DFT results

We ran r2SCAN+rVV10 on amorphous Si61Ca20La19 oxide (remark: a learned potential made the glass) and found that its vibrational entropy S_vib at room temperature is 2.10 k_B per atom and its vibrational zero-point energy is 87.4 meV/atom.